- FeMg3S8 (R-3): PET-OMat-S (machine-learned potential) lowest q = 0 optical phonon frequency ν_opt (minus sign if imaginary) 115.9 cm⁻¹
- AlB2-type TiB2 (P6/mmm), +1.2% uniaxial strain along [1-100]: r²SCAN lowest q = 0 optical phonon frequency ν_opt (minus sign if imaginary) 508.3 cm⁻¹, electron-phonon mass enhancement parameter λ 0.130, electronic MFP λe (T = 300 K) 36.99 nm
- KLaS2 (R-3m): PBEsol lowest q = 0 optical phonon frequency ν_opt (minus sign if imaginary) 94.92 cm⁻¹, isotropic average of the lattice thermal conductivity tensor at 300 K 3.620 W/m·K, lattice thermal conductivity perpendicular to the c axis at 300 K 4.497 W/m·K, lattice contribution to the c-axis thermal conductivity at 300 K 1.867 W/m·K, κl,avg (300 K, no isotope scattering) 3.639 W/m·K
- Ga2AlP2N (I-4m2): LDA lowest q = 0 optical phonon frequency ν_opt (minus sign if imaginary) 107.6 cm⁻¹